DFT results

Formula, Symmetry, System, Method, Remark, Result
Zn2Ge3O8, C2/m, hole transport, HSE06 + SOC, -, peak τ-scaled power factor σS²/τ at 300 K 12 ×10¹⁰ W/(m K² s); peak τ-scaled power factor σS²/τ at 600 K 23 ×10¹⁰ W/(m K² s); peak τ-scaled power factor σS²/τ at 900 K 30 ×10¹⁰ W/(m K² s)
stannous sulfate, P-1, electron transport, r2SCAN + SOC, -, peak τ-scaled power factor σS²/τ at 300 K 7.7 ×10¹⁰ W/(m K² s); peak τ-scaled power factor σS²/τ at 600 K 24 ×10¹⁰ W/(m K² s); peak τ-scaled power factor σS²/τ at 900 K 41 ×10¹⁰ W/(m K² s)
Y2Cu2O2SeS, P4mm, electron transport, HSE06 + SOC, -, maximum PF/τ at 600 K with a Seebeck coefficient of at least 100 μV/K in magnitude 6.7 ×10¹⁰ W/(m K² s); maximum PF/τ at 900 K with a Seebeck coefficient of at least 100 μV/K in magnitude 16 ×10¹⁰ W/(m K² s)
WC-type NbN, P-6m2, holes, HSE06 + SOC, -, peak τ-scaled power factor σS²/τ at 300 K 9.7 ×10¹⁰ W/(m K² s); peak τ-scaled power factor σS²/τ at 600 K 33 ×10¹⁰ W/(m K² s); peak τ-scaled power factor σS²/τ at 900 K 63 ×10¹⁰ W/(m K² s)
RbOH·H2O, Cmc21, hole transport, r2SCAN + SOC, "The holes are so heavy that they may hop rather than move in bands, which the calculation assumes", peak τ-scaled power factor σS²/τ at 300 K 17 ×10¹⁰ W/(m K² s); peak τ-scaled power factor σS²/τ at 600 K 16 ×10¹⁰ W/(m K² s); peak τ-scaled power factor σS²/τ at 900 K 15 ×10¹⁰ W/(m K² s)
germanium disulfide, I-42d, hole transport, r2SCAN + SOC, -, peak τ-scaled power factor σS²/τ at 300 K 30 ×10¹⁰ W/(m K² s); peak τ-scaled power factor σS²/τ at 600 K 44 ×10¹⁰ W/(m K² s); peak τ-scaled power factor σS²/τ at 900 K 45 ×10¹⁰ W/(m K² s)
strontium yttrium oxide, Fd-3m, electron transport, r2SCAN + SOC, -, peak τ-scaled power factor σS²/τ at 300 K 4.8 ×10¹⁰ W/(m K² s); peak τ-scaled power factor σS²/τ at 600 K 17 ×10¹⁰ W/(m K² s); peak τ-scaled power factor σS²/τ at 900 K 34 ×10¹⁰ W/(m K² s)
orthorhombic bismuth selenide, -, electron transport, HSE06 + SOC, -, peak τ-scaled power factor σS²/τ at 300 K 6.9 ×10¹⁰ W/(m K² s); peak τ-scaled power factor σS²/τ at 600 K 13 ×10¹⁰ W/(m K² s); peak τ-scaled power factor σS²/τ at 900 K 19 ×10¹⁰ W/(m K² s)
Ag2In2SiSe6, Cc, hole transport, r2SCAN + SOC, "The undoped crystal's own electrons and holes change the coefficient by 10 μV/K or more up to 10¹⁸ per cm³ at 900 K, and the second set's often at heavier doping and lower temperature too. Those values hang on the gap, and on giving electrons and holes the same relaxation time. r2SCAN usually makes a gap too narrow. HSE06 gives these bands a gap of 1.41 eV", peak τ-scaled power factor σS²/τ at 300 K 6.1 ×10¹⁰ W/(m K² s); peak τ-scaled power factor σS²/τ at 600 K 15 ×10¹⁰ W/(m K² s); peak τ-scaled power factor σS²/τ at 900 K 22 ×10¹⁰ W/(m K² s)
SC16 copper(I) chloride, -, hole transport, HSE06 + SOC, -, peak τ-scaled power factor σS²/τ at 300 K 17 ×10¹⁰ W/(m K² s); peak τ-scaled power factor σS²/τ at 600 K 32 ×10¹⁰ W/(m K² s); peak τ-scaled power factor σS²/τ at 900 K 38 ×10¹⁰ W/(m K² s)
Pt5AlP, P4/mmm, electron transport, HSE06 + SOC, -, peak τ-scaled power factor σS²/τ at 300 K 0.19 ×10¹⁰ W/(m K² s); peak τ-scaled power factor σS²/τ at 600 K 1.0 ×10¹⁰ W/(m K² s); peak τ-scaled power factor σS²/τ at 900 K 2.6 ×10¹⁰ W/(m K² s)
PtSnSe4, P2/m, electron transport, HSE06 + SOC, -, peak τ-scaled power factor σS²/τ at 300 K 31 ×10¹⁰ W/(m K² s); peak τ-scaled power factor σS²/τ at 600 K 65 ×10¹⁰ W/(m K² s); peak τ-scaled power factor σS²/τ at 900 K 92 ×10¹⁰ W/(m K² s)